ZnCu$_2$Y$_2$ (space group Immm) was studied in LDA, where its density of states within about 0.2 eV of the Fermi level equals 0.852 states/eV per atom.
Zn$_3$N$_2$ (space group Fmmm) (uniaxial strain ∥ [001]: -2.4%) was studied in MGGAC, where its density of states within about 0.2 eV of the Fermi level equals 0.051 states/eV per atom.
CrMo$_2$Zr$_2$C$_5$ (space group R3m) (uniaxial strain ∥ [0001]: +1%) was studied in r2SCAN, where its density of states within about 0.2 eV of the Fermi level equals 0.245 states/eV per atom, its spin polarisation near the Fermi level equals 6.35 %, its largest spin moment on one atom equals 2.243 μB, its energy relative to the unstrained cell equals 1.336 meV/atom and its uniaxial stress, positive in tension equals 3.796 GPa.
Within r2SCAN, Al$_3$Ir$_3$Si (space group R$\bar{3}$m) (constrained to the Co$_3$Al$_3$Si lattice) is found to have a density of states within about 0.2 eV of the Fermi level of 0.341 states/eV per atom, a shear modulus (Hill average) of 162.1 GPa, a Young's modulus (Hill average) of 431.3 GPa, an elastic constant C11 of 690.1 GPa, an elastic constant C12 of 337.4 GPa and an elastic constant C13 of 274.3 GPa.